DFT results

Calculations on Sr2CuO2Br (R-3m) (at 300 K) with r2SCAN yield a κ_L of 5.3 W/(m·K), a phonon thermal conductivity of the isotopically pure crystal of 5.3 W/(m·K), a κ_L at 100 nm grain size of 4.0 W/(m·K), a phonon thermal diffusivity of 3.2 mm²/s, a ρc_v of 1.64 MJ/(m³ K) and a heat-capacity-weighted phonon–phonon linewidth in per cent of frequency of 1.5.
Calculations on Vac_{Ge}-Sb_{Ge} in rutile GeO2 (P42/mnm) with r2SCAN (remark: the host may rearrange around Sb_Ge–v_Ge(0)) yield a metastable trap level E_t − E_v (0/−) of 0.29 eV.
With HSEsol+SOC, we obtain for trigonal Hf3PtSe8 (P-3m1) (+1.6% biaxial strain in the (0001) plane, other dimensions held) a theoretical lowest direct bandgap of 1.526 eV.
With r2SCAN, we obtain for triclinic InV6Se8 (P-1) a Weiss temperature θ_W of -346 K.
With r2SCAN+rVV10, we obtain for orthorhombic Sc2Te2Se (Cmc21) a ρ of 5.05 g/cm^3 and a cohesive energy (E_coh) of 4.82 eV/atom.
Calculations on the triclinic ZnGa2SeS3 (201) surface (P1) (top layer ZnGa2SeS3, then ZnGa2SeS3, from the bulk band edges) with HSE06 yield a surface electron affinity (EA) of 3.81 eV.
With r2SCAN with HSE06 band edges, we obtain for Al on N's site in 4H-AlN (P63mc) (site 2a at 0 0 0.31, in the growth that favours it most) (remark: further charges may be stable) an E_f(q = +2, E_F = E_VBM) of 1.89 eV, an E_f(q = +1, E_F = E_VBM) of 5.23 eV, an E_f(q = 0, E_F = E_VBM) of 9.03 eV, an E_f(q = -1, E_F = E_VBM) of 13.00 eV and an E_f(q = -2, E_F = E_VBM) of 17.81 eV.
With rev-vdW-DF2, we obtain for a 2D form of trigonal CdAt2 (P-3m1) (3 layers) a cleaving energy of 0.22 J m-2.
With r2SCAN, we obtain for a dilute solid solution of tin in rhombohedral Ca2RhCu3 (R-3m) (remark: it replaces Cu) an enthalpy of dissolution per solute atom at saturation of 0.91 eV and a volume change of the host lattice of 13.9 Å³ per solute atom.
With PBEsol, we obtain for Ta3ZrW2 (P4/mmm) (+3% uniaxial strain along [001], other dimensions held) a frequency of the lowest Γ-point optical mode (negative values denote imaginary frequencies) of 61.18 cm^-1.
Calculations on tetragonal YTa2Si2C (P4/mmm) (on the lattice of YMo2Si2C) with rSCAN yield a N(E) within ~0.2 eV of E_F of 0.395 states/eV per atom.
With SOGGA, we obtain for the tetragonal TiRh2Al3 (110) surface (P4/mmm) (4.2 Å film) a N(E) within ~0.2 eV of E_F of 0.803 states/eV per atom.
Calculations on the orthorhombic Zr3GaO (100) surface (Cmcm) (3.5 Å film) with HSE06 yield a work function of 3.48 eV.
With r2SCAN, we obtain for tetragonal Hf9InAl2 (P4/mmm) an ω_p of 3.20 eV, a Fermi-surface rms average of v_F of 3.21 ×10⁵ m/s, a ρ_0λ product of 16.1 ×10⁻¹⁶ Ω m², a ħω_p,min of 3.16 eV, a maximum plasma frequency of 3.22 eV and a best-axis ρλ of 15.8 ×10⁻¹⁶ Ω m².
Calculations on the tetragonal HfTiMnRh (110) surface (P4mm) (8.7 Å film) with PBEsol yield a surface energy of 2.47 J m-2.
Calculations on hexagonal PrRe2 (P63/mmc) with r2SCAN yield a ρ of 14.5 g/cm^3.